{"formula": "Ag2CdSnSeS3", "sg": "Cm", "xc": "r²SCAN", "electron-phonon coupling strength calculated with r2SCAN at a hole concentration of 0.1 per atom": 0.33, "r2SCAN logarithmically averaged phonon energy ħω_log at a doping of 0.1 holes per atom [meV]": 8.6, "superconducting T_c from an anisotropic r2SCAN calculation at a hole concentration of 0.1 per atom [K]": 0.1, "r2SCAN superconducting transition temperature at a doping of 0.1 holes per atom [K]": 0.0}